Calculated properties

HSE06+D3 gives Ho2O2Se [P-3m1] a unit cell volume (Z = 1) of 81.75 Å³. PBE predicts that Cd4Se2STe [Pmm2, no. 25] has a unit cell volume of 242.3 Å³ and a number of formula units Z of 1. r2SCAN gives L12 Ni3Fe [Pm-3m, no. 221] a unit cell volume (Z = 1) of 43.40 Å³. PBE gives SnSiGe2 [Cm, no. 8] a unit cell volume of 621.8 Å³ and a number of formula units Z of 6.